{"compound": "RbKBa₄Bi₂O₁₀", "space_group": "C2/m", "method": "r²SCAN", "unit cell volume [Å³]": 682.0, "number of atoms in the cell": 36, "volume per atom [Å³]": 18.94}
{"compound": "Ag₃O", "space_group": "P3̄1m", "method": "r²SCAN", "unit cell volume [Å³]": 122.0, "number of atoms in the cell": 8, "volume per atom [Å³]": 15.25}
{"compound": "Ti4Co5Si4", "space_group": "P-43m", "method": "r²SCAN", "cell volume V (13 atoms) [Å³]": 173.2}
{"compound": "HfSc₅Au₈", "space_group": "Cmmm", "method": "HSE", "volume of the unit cell (Z = 2) [Å³]": 543.8}
{"compound": "PbSn₄Te₅", "space_group": "I4/m", "method": "r²SCAN", "unit cell volume [Å³]": 657.2, "number of formula units Z": 2, "volume per atom [Å³]": 32.86}
{"compound": "Co₂TaAl₃", "space_group": "Cmmm", "method": "PET-OMat-S (machine-learned potential)", "cell volume [Å³]": 164.8, "number of atoms in the cell": 12, "volume per atom [Å³]": 13.73}
{"compound": "Li₃TaO₄", "space_group": "Pmn2₁", "method": "GGA-PBE", "unit-cell volume (Z = 2) [Å³]": 186.1}
{"compound": "Mg₅ZnN₄", "space_group": "Pmmn", "method": "HSE", "volume of the unit cell [Å³]": 242.6, "number of formula units Z": 2, "volume per atom [Å³]": 12.13}
{"compound": "Sr2Pt3Ge", "space_group": "R-3m", "method": "HSE", "unit-cell volume (hexagonal axes, Z = 3) [Å³]": 359.1}
{"compound": "Pb₂ZrTiO₆", "space_group": "P4/mmm", "method": "SevenNet-0 (machine-learned potential)", "cell volume V (10 atoms) [Å³]": 138.0, "volume per atom [Å³]": 13.80}
{"compound": "AgCuCr2Se4", "space_group": "Cm", "method": "DFT-LDA", "unit cell volume [Å³]": 300.0, "number of atoms in the cell": 16}
{"compound": "In₄B₂As₃Sb₃", "space_group": "C2", "method": "r²SCAN", "unit cell volume [Å³]": 606.1, "number of atoms in the cell": 24}
{"compound": "In4Se3S", "space_group": "P3m1", "method": "r2SCAN+D3(BJ)", "unit cell volume [Å³]": 230.9, "number of formula units Z": 1}
{"compound": "Na3Co4As4", "space_group": "I-43m", "method": "r²SCAN", "unit-cell volume (Z = 2) [Å³]": 364.3, "volume per atom [Å³]": 16.56}
{"compound": "La₃Zn₂Sn₂", "space_group": "Immm", "method": "GGA-PBEsol", "unit cell volume [Å³]": 383.6, "number of atoms in the cell": 14, "volume per atom [Å³]": 27.40}
{"compound": "Ga2PAs", "space_group": "P3m1", "method": "GGA-PBE", "volume of the unit cell (4 atoms) [Å³]": 89.76}